Simulation summary

formula & symmetry & theory & remark & bulk modulus B [GPa] \\
\hline
V$_{5}$MnFe$_{4}$ & P4/mmm, #123 & r2SCAN & doubtful & 111 \\
RbBaSb & P6$_{3}$/mmc, #194 & r2SCAN & - & 21 \\
Tutton salt Tl$_{2}$Ni(SO$_{4}$)$_{2}$·6H$_{2}$O & - & r2SCAN+U & - & 30 \\
ZrNi$_{4}$Sn & F$\bar{4}$3m, #216 & r2SCAN & - & 180 \\
CaFe$_{6}$Ga$_{6}$ & Immm, #71 & r2SCAN & - & 111 \\
MgSc$_{2}$V$_{2}$O$_{8}$ & C2, #5 & r2SCAN+U & - & 116 \\
La$_{3}$NiIr$_{2}$Zn$_{3}$ & P$\bar{6}$2m, #189 & r2SCAN & - & 84 \\
Ca$_{2}$MgAgN & P4/mmm, #123 & r2SCAN & - & 60 \\